First-principles data

KAg8Mn4Cl24 (C2/m); r²SCAN+U+rVV10 (remark: the magnetic order is undecided); total magnetic moment: 0.00 μB/formula unit
Co5Pd2Ni (R3m); DFT (PBEsol) (remark: another spin order may be lower); total spin moment: 9.86 μB/formula unit
Sr4ZrTiGe2O12 (P3221); r2SCAN meta-GGA; net magnetisation: 0.00 μB per formula unit
CrZr3Te8 (R-3m); r²SCAN+rVV10; net moment: 0.00 μB/formula unit
HgMn2SeTe2 (P3m1); revPBE (remark: not the ground state); net magnetic moment: 9.98 μB/formula unit
CsHgScSe3 (P3m1); HSEsol; total magnetic moment: 0.00 μB per formula unit
LiBeN (P21/c); r2SCAN meta-GGA; net moment: 0.00 μB/formula unit
Y3IrAl5 (P-62m); r2SCAN meta-GGA; total magnetic moment per formula unit: 0.00 μB
VMo4S4Se6 (P3m1); r²SCAN+rVV10 (remark: another spin order may be lower); magnetic moment: 1.12 μB per formula unit
PdV (Pm-3m); HSEsol (remark: another spin order may be lower); magnetic moment per formula unit: 2.95 μB
K10Cd2O7 (P-1); r2SCAN meta-GGA; net magnetic moment: 0.00 μB/formula unit
RuIrB4 (Pmm2); r2SCAN meta-GGA; net moment m per formula unit: 0.00 μB